LaRhSe [P213]
functional: r2SCAN+rVV10
density: 7.82 g/cm³
cohesive energy: 5.49 eV/atom

BaPbLaFeO6 [P-1]
functional: r2SCAN+U
density: 7.57 g/cm³
energy above competing phases: 50 meV/atom

RbAcTe2 [R-3m]
functional: r2SCAN+rVV10
density: 5.47 g/cm³
energy above competing phases: -118 meV/atom
cohesive energy: 4.16 eV/atom

LiLa2VO6 [P21/c]
functional: PBE
density: 5.94 g/cm³
energy above competing phases: 79 meV/atom
cohesive energy: 6.34 eV/atom